Computed values

## L12-ordered CrPt₃
r2SCAN meta-GGA results
density of states within about 0.4 eV of the Fermi energy: 1.091 states/eV per atom
DOS spin polarization near EF: 49.55 %
largest on-site spin moment: 3.180 μB
M_orb for the most magnetic atomic species: 0.154 μB
experimental value: ordered moment = 2.22 μB (for Cr, 300 K, ordered alloy)

## Cd₃In (P4/mmm), under +0.8% of biaxial strain in the (001) plane
r²SCAN+D3(BJ) results
density of states within about 0.4 eV of the Fermi energy: 0.323 states/eV per atom